When Li2MnI5 in Cm is calculated with r²SCAN+U+rVV10, the net moment is 0.00 μB per atom.
We ran r²SCAN+U on the thallium magnesium vanadium chloride Tl<sub>2</sub>MgVCl<sub>6</sub> in P2<sub>1</sub>/c and found that its net moment is 0.00 μB per atom.
When silver bismuth diselenide (AgBiSe<sub>2</sub>) in Pnma is calculated with r²SCAN+rVV10, the net moment is 0.00 μB per atom.
We ran r2SCAN on CaRhSb2 in P4/nmm and found that its net moment is 0.07 μB per atom.
When Ba<sub>3</sub>B<sub>2</sub>S<sub>6</sub> in C2/c is calculated with r2SCAN, the net moment is 0.00 μB per atom.
We ran r2SCAN on Mg<sub>12</sub>Ti<sub>3</sub>CO<sub>13</sub>N in P3m1 (remark: the magnetic order is undecided) and found that its net moment is 0.02 μB per atom.
When a (10-10) film of MgZn2O3 (about 10 Å thick ({211} on the underlying cubic axes), with Cu for the outermost Zn) is calculated with PBEsol, the net moment is 0.07 μB per atom.
We ran r²SCAN+U+rVV10 on AgMnSbO<sub>4</sub>F<sub>2</sub> in Immm and found that its net moment is 0.00 μB per atom.
We ran MS0 on CoPt7 in Fm-3m (remark: doubtful: the cell isn't fully relaxed) and found that its net moment is 0.46 μB per atom.
We ran r2SCAN on Zr3FeGa3Ge2 in P-62m and found that its net moment is 0.00 μB per atom.
We ran r²SCAN+U on the zinc scandium vanadium oxide ZnSc<sub>2</sub>VO<sub>6</sub> in P1 and found that its net moment is 0.10 μB per atom.
We ran r²SCAN+U+rVV10 on the thallium calcium manganese chloride TlCa<sub>2</sub>MnCl<sub>8</sub> in P2/m and found that its net moment is 0.00 μB per atom.
We ran TM on Li5RhO4 in C2/m and found that its net moment is 0.20 μB per atom.
When the aluminum tantalum molybdenum oxide Al<sub>3</sub>TaMo<sub>4</sub>O<sub>20</sub> in P-1 is calculated with r²SCAN+U, the net moment is 0.00 μB per atom.
When Mn3Ge (I4/mmm) is measured, the saturation moment per atom is 0.23 μB (D0_22, 298 K, composition Mn3.4Ge). When tetragonal Mn<sub>3</sub>Ge is calculated with r²SCAN+SOC (remark: not the ground state; doubtful), the net moment is 2.25 μB per atom.
We ran r²SCAN+U on Cr<sub>4</sub>OF<sub>11</sub> in P1 and found that its net moment is 0.69 μB per atom.
When MgNbNi4 in F-43m is calculated with r2SCAN, the net moment is 0.08 μB per atom.
When the Rh-Mn compound RhMn in Pm-3m is calculated with MS2 (remark: not the ground state), the net moment is 0.00 μB per atom.
We ran HSEsol on the niobium manganese telluride NbMn<sub>2</sub>Te<sub>6</sub> in C2/m and found that its net moment is 0.69 μB per atom.
When the barium tungsten oxide BaW<sub>4</sub>O<sub>12</sub> in P6/mmm is calculated with r2SCAN, the net moment is 0.00 μB per atom.
We ran r²SCAN+U on Li<sub>4</sub>Ni<sub>3</sub>Co<sub>3</sub>Sn<sub>2</sub>O<sub>16</sub> in Cm and found that its net moment is 0.11 μB per atom.
We ran HSE06 on the manganese iron germanide Mn<sub>2</sub>FeGe<sub>3</sub> in Cmmm and found that its net moment is 1.63 μB per atom.
When MgCo<sub>2</sub>SbO<sub>6</sub> in R3 is calculated with r²SCAN+U, the net moment is 0.30 μB per atom.
When Sr2ZnScO5 in Cmc21 is calculated with r2SCAN, the net moment is 0.11 μB per atom.